formula  space group  functional  result
Ag2MgSiSe4  I-4  HISS  volume of the unit cell (16 atoms) 401.6 Å³; volume per atom 25.10 Å³
Mg2SnCdO4 (magnesium tin cadmium oxide)  P4/mmm  MACE-MPA-0 (machine-learned potential)  volume of the unit cell 103.1 Å³; number of atoms in the cell 8
hexagonal-diamond Ge  -  GFN1-xTB (tight binding)  volume of the unit cell (4 atoms) 97.39 Å³
Na2O  P63/mmc  MACE-MPA-0 (machine-learned potential)  volume of the unit cell 83.34 Å³; number of atoms in the cell 6; volume per atom 13.89 Å³
Ca2PdGe2 (calcium palladium germanide)  C2/m  r2SCAN  volume of the unit cell 435.8 Å³; number of formula units Z 4
YAgSi (yttrium silver silicide)  Pnma  r2SCAN  volume of the unit cell (12 atoms) 240.7 Å³
CoP  Pnma  rev-vdW-DF2  volume of the unit cell (Z = 4) 91.66 Å³
Pd2CuGa  P4/mmm  PBEsol  volume of the unit cell (Z = 1) 54.10 Å³; volume per atom 13.52 Å³